With DFT (r2SCAN), we obtain for La2MgIn9 in #123 an imaginary part of the interband dielectric function at 0.5 eV of 103, an imaginary part of the interband dielectric function at 0.75 eV of 86, an imaginary part of the interband dielectric function at 1 eV of 67, an imaginary part of the interband dielectric function at 1.25 eV of 64, an imaginary part of the interband dielectric function at 1.5 eV of 47 and an imaginary part of the interband dielectric function at 2 eV of 22. Calculations on Sc2TiRh3 in #65 with DFT (r2SCAN) yield an imaginary part of the interband dielectric function at 0.5 eV of 62, an imaginary part of the interband dielectric function at 0.75 eV of 31, an imaginary part of the interband dielectric function at 1 eV of 28, an imaginary part of the interband dielectric function at 1.25 eV of 24, an imaginary part of the interband dielectric function at 1.5 eV of 20 and an imaginary part of the interband dielectric function at 2 eV of 13. With DFT (r2SCAN), we obtain for Pd3AgZn12 in #123 an imaginary part of the interband dielectric function at 3 eV of 8.4 and an imaginary part of the interband dielectric function at 5 eV of 5.9. With DFT (r2SCAN), we obtain for SmRu4Sn6 in #121 an imaginary part of the interband dielectric function at 0.5 eV of 25, an imaginary part of the interband dielectric function at 0.75 eV of 11, an imaginary part of the interband dielectric function at 1 eV of 14, an imaginary part of the interband dielectric function at 1.25 eV of 18, an imaginary part of the interband dielectric function at 1.5 eV of 18 and an imaginary part of the interband dielectric function at 2 eV of 15. Calculations on C10H10AuN2O2S8 in #14 with r2SCAN+rVV10 yield an imaginary part of the interband dielectric function at 0.5 eV of 8.1, an imaginary part of the interband dielectric function at 0.75 eV of 0.33, an imaginary part of the interband dielectric function at 1 eV of 1.8, an imaginary part of the interband dielectric function at 1.25 eV of 0.66, an imaginary part of the interband dielectric function at 1.5 eV of 0.63 and an imaginary part of the interband dielectric function at 2 eV of 4.2. With DFT (r2SCAN), we obtain for Ca3Zn2In9 in #71 an imaginary part of the interband dielectric function at 0.5 eV of 77, an imaginary part of the interband dielectric function at 0.75 eV of 62, an imaginary part of the interband dielectric function at 1 eV of 40, an imaginary part of the interband dielectric function at 1.25 eV of 42, an imaginary part of the interband dielectric function at 1.5 eV of 36 and an imaginary part of the interband dielectric function at 2 eV of 27. With DFT (r2SCAN), we obtain for AgGa5 in #123 an imaginary part of the interband dielectric function at 3 eV of 5.8 and an imaginary part of the interband dielectric function at 5 eV of 1.6. With DFT (r2SCAN), we obtain for V2RhIr in #38 an imaginary part of the interband dielectric function at 3 eV of 36 and an imaginary part of the interband dielectric function at 5 eV of 12.